According to r2SCAN+rVV10, Ca₂RhB (R3m) has a shear modulus of elasticity of 16.8 GPa, an elastic modulus (E) of 45.4 GPa, a ν of 0.35, a mass density of 3.60 g cm⁻³, a bulk modulus of 50.1 GPa and a universal anisotropy index A^U of 3.7. According to r2SCAN, Hf₂Sb₂H (P-4m2) has a shear modulus of elasticity of 52 GPa and an elastic modulus (E) of 122 GPa. According to r2SCAN, Ti₇In₃ (C2/m) has a shear modulus of elasticity of 47.4 GPa, an elastic modulus (E) of 123 GPa, a ν of 0.30, a mass density of 6.09 g cm⁻³, a bulk modulus of 103 GPa and a universal anisotropy index A^U of 2.5. According to r2SCAN, Zr₂Si (I4/mcm) has a shear modulus of elasticity of 96 GPa and an elastic modulus (E) of 232 GPa. According to r2SCAN+rVV10, TlPuH2Br8 (P-1) has a shear modulus of elasticity of 4.1 GPa, an elastic modulus (E) of 11.1 GPa, a ν of 0.33, a mass density of 4.83 g cm⁻³, a bulk modulus of 10.6 GPa and a universal anisotropy index A^U of 3.0. According to r2SCAN, Y3Pd2Ge4 (C2/m) has a shear modulus of elasticity of 51.5 GPa, an elastic modulus (E) of 132 GPa, a ν of 0.29, a mass density of 7.08 g cm⁻³, a bulk modulus of 102 GPa and a universal anisotropy index A^U of 0.79. At the r2SCAN+rVV10 level, Y₄GeSiTe₂ (P2/m) shows a shear modulus of elasticity of 43.1 GPa, an elastic modulus (E) of 106 GPa, a ν of 0.23, a mass density of 5.40 g cm⁻³, a bulk modulus of 65.9 GPa and a universal anisotropy index A^U of 0.73. At the r2SCAN level, SrBi₇Ti₆O₂₄ (P1) shows a shear modulus of elasticity of 55.5 GPa, an elastic modulus (E) of 138 GPa, a ν of 0.24, a mass density of 7.54 g cm⁻³, a bulk modulus of 85.9 GPa and a universal anisotropy index A^U of 0.65.